DFT results

| Crystal | Symmetry | Theory | Result |
|---|---|---|---|
| Ga₅AgRh₄ | P4/mmm | r2SCAN | permittivity at 633 nm (ε1) -5.1; permittivity at 633 nm (ε2) 17 |
| NiZr₂Hf | Cmcm | r2SCAN | interband ε2 (0.5 eV) 66; interband ε2 (0.75 eV) 56; interband ε2 (1 eV) 48; interband ε2 (1.25 eV) 43; interband ε2 (1.5 eV) 36; interband ε2 (2 eV) 23 |